At the r²SCAN with HSE06 band edges level, Bi(Pt) in orthorhombic PtCuBiS3 [P2_12_12_1, no. 19] (growth conditions most conducive to defect formation) shows an E_f(q = -1, E_F = E_VBM) of 2.06 eV.
According to r²SCAN with HSE06 band edges, Al on Ge's site in Be2SnGeP4 [I-4] (in the growth that favours it most) has an E_f(q = 0, E_F = E_VBM) of 0.76 eV and an E_f(q = -1, E_F = E_VBM) of 0.80 eV.